Crystal	Space group	Method	Result
Ce4NbO10	#166	r2SCAN+U	unit cell volume (hexagonal axes, 45 atoms) 581.0 Å³
SrAg2Ga3	#191	r²SCAN	unit cell volume 120.8 Å³; number of atoms in the cell 6
ScCu2Au2Sn	#44	PET-MAD-S 1.6 (machine-learned potential)	unit cell volume 205.4 Å³; number of formula units Z 2
Y2ZnAl	#123	r²SCAN	unit cell volume (Z = 1) 92.03 Å³